Q: What does r²SCAN+rVV10, harmonic, at constant volume give for Sn3HgSbAs in P21/m?
A: The C_V(298 K) from r2SCAN harmonic phonons is 147.0 J/(mol K).

Task: estimate the r²SCAN, harmonic, at constant volume result for cotunnite HfO2 in Pnma.
Answer: C_V(298 K) from r2SCAN harmonic phonons 55.5 J/(mol K)
Experimentally, HfO2 (phase not stated) has a heat capacity of 60.25 J/(mol K) (298.15 K).

Q: What does r²SCAN, harmonic, at constant volume give for Ga3Ni2Li2 in R-3m?
A: The C_V(298 K) from r2SCAN harmonic phonons is 156.8 J/(mol K).

Task: estimate the r²SCAN, harmonic, at constant volume result for Ta3LiB8 in P6/mmm (element: Li).
Answer: C_V(298 K) from r2SCAN harmonic phonons 191 J/(mol K)

Q: What does r²SCAN, harmonic, at constant volume give for CeGeO4 in I41/amd?
A: The C_V(298 K) from r2SCAN harmonic phonons is 115.2 J/(mol K).

Task: estimate the r²SCAN, harmonic, at constant volume result for Sn3Ti5 in P63/mcm.
Answer: C_V(298 K) from r2SCAN harmonic phonons 185.6 J/(mol K)

Task: estimate the r²SCAN, harmonic, at constant volume result for CuSc2Se in Cmcm.
Answer: C_V(298 K) from r2SCAN harmonic phonons 94.4 J/(mol K)

Task: estimate the r²SCAN, harmonic, at constant volume result for ThY3H6 in R-3m.
Answer: C_V(298 K) from r2SCAN harmonic phonons 123 J/(mol K)

Task: estimate the r²SCAN, harmonic, at constant volume result for Y4NiGa3 in Pmm2.
Answer: C_V(298 K) from r2SCAN harmonic phonons 192.8 J/(mol K)

Q: What does r²SCAN, harmonic, at constant volume give for HfTaN3 in Pnma?
A: The C_V(298 K) from r2SCAN harmonic phonons is 90.5 J/(mol K).

Q: What does r²SCAN, harmonic, at constant volume give for Zn5Pd4La2 in Fmmm?
A: The C_V(298 K) from r2SCAN harmonic phonons is 265 J/(mol K).

Q: What does r²SCAN, harmonic, at constant volume give for VTiB2 in Amm2?
A: The C_V(298 K) from r2SCAN harmonic phonons is 67.6 J/(mol K).